Computed values

Mg3PN in Pnma by the study of doping limits (r2SCAN, against HSE06's band edges) -> p-type doping limit above the valence-band top 0.17 eV, n-type doping limit below the conduction-band bottom -0.08 eV
CuBS<sub>2</sub> in Pna2<sub>1</sub> by the study of doping limits (r2SCAN, against HSE06's band edges) -> p-type doping limit above the valence-band top -0.57 eV, n-type doping limit below the conduction-band bottom 1.95 eV